DFT results

Task: estimate the r2SCAN result for Mg2RuGe in No. 194.
Answer: unit cell volume (8 atoms) 139.5 Å³ and volume per atom 17.44 Å³

Q: What does PBEsol give for Sc3Cu2Hg in P4/mmm?
A: The unit cell volume (6 atoms) is 107.7 Å³ and the volume per atom is 17.94 Å³.

Task: estimate the PBEsol result for δ-Al3Ni2.
Answer: volume of the conventional unit cell (Z = 1) 67.44 Å³

Task: estimate the r2SCAN+D4 result for Sb in No. 164.
Answer: cell volume 69.70 Å³ and number of atoms in the cell 2

Task: estimate the r2SCAN result for NiCu2Si in No. 69.
Answer: volume of the conventional unit cell 178.3 Å³ and number of atoms in the cell 16

Q: What does MACE-MPA-0 (machine-learned potential) give for SrCoIrGe2 in No. 22?
A: The unit cell volume (Z = 4) is 378.1 Å³.

Task: estimate the PBE+U result for BaSr2Cr3O9 in No. 1.
Answer: cell volume (Z = 1) 194.8 Å³ and volume per atom 12.99 Å³

Q: What does r2SCAN give for PdPt9Sb2Se6 in No. 1?
A: The unit cell volume (Z = 1) is 350.3 Å³.

Task: estimate the PET-MAD-S 1.6 (machine-learned potential) result for B8N7P in No. 8.
Answer: unit cell volume (32 atoms) 208.7 Å³ and volume per atom 6.523 Å³

Q: What does r2SCAN+rVV10 give for Cu3Sb2 in No. 62?
A: The cell volume (Z = 4) is 345.4 Å³ and the volume per atom is 17.27 Å³.

Task: estimate the r2SCAN result for HfTi2B6 in No. 191.
Answer: unit cell volume 80.73 Å³ and number of atoms in the cell 9

Q: What does r2SCAN give for LiAlCl4 in No. 112?
A: The conventional cell volume is 317.8 Å³ and the number of formula units Z is 2.